Calculated properties

r2SCAN+rVV10 gives HfS2 (P63mc) a calculated smallest direct bandgap minus fundamental bandgap of an isolated layer of 0.77 eV, a monolayer ionization potential of 6.71 eV, a vacuum level offset ΔE_vac between the two sides of an isolated layer of 0.00 eV, a calculated ΔEg (free-standing 1L − bulk) of 0.21 eV and a net sheet magnetisation of a free-standing layer of 0 μB per nm².

r2SCAN+rVV10 predicts that hexagonal LaHBr2 (P63/mmc) has a calculated smallest direct bandgap minus fundamental bandgap of an isolated layer of 0.09 eV, a monolayer ionization potential of 7.50 eV, a vacuum level offset ΔE_vac between the two sides of an isolated layer of 0.00 eV, a calculated ΔEg (free-standing 1L − bulk) of 0.17 eV and a net sheet magnetisation of a free-standing layer of 0 μB per nm².

r2SCAN+rVV10 predicts that AgAuTe (C222) has a calculated smallest direct bandgap minus fundamental bandgap of an isolated layer of 0.00 eV, a monolayer ionization potential of 5.09 eV, a vacuum level offset ΔE_vac between the two sides of an isolated layer of 0.00 eV, a calculated ΔEg (free-standing 1L − bulk) of 0.44 eV and a net sheet magnetisation of a free-standing layer of 0 μB per nm².

r2SCAN+D4 predicts that HgICl (Pmmn) has a calculated smallest direct bandgap minus fundamental bandgap of an isolated layer of 0.11 eV, a monolayer ionization potential of 6.59 eV, a vacuum level offset ΔE_vac between the two sides of an isolated layer of 0.87 eV, a calculated ΔEg (free-standing 1L − bulk) of 0.64 eV and a net sheet magnetisation of a free-standing layer of 0 μB per nm².